First-principles data

Compound	Space group	Functional	Result
Pb₅S₃Te₂	R-3m	MACE-MPA-0 (machine-learned potential)	cell volume V (hexagonal axes) 910.9 Å³; number of formula units Z 3
LuYTa₂O₈	P2	SevenNet-l3i5 (machine-learned potential)	cell volume V (12 atoms) 151.8 Å³
CoCuAl₃	P3m1	PW91	cell volume V (Z = 1) 71.88 Å³; volume per atom 14.38 Å³
GeCu₃O₄	Pc	SevenNet-0 (machine-learned potential)	cell volume V 198.2 Å³; number of formula units Z 2